Simulation summary

## Sc2RuAl in P4/mmm, gap: HSE06, wavelength: 365, period: 100, width: 30, height: 150
Meep, on r2SCAN results
wire-grid polarizer extinction ratio at 365 nm: 32.2 dB
TM transmittance of the wire-grid polarizer at 365 nm: 65 %

## TiW3 in Fm-3m
Meep, on r2SCAN results
wire-grid polarizer extinction ratio at 365 nm: 38.7 dB
TM transmittance of the wire-grid polarizer at 365 nm: 63 %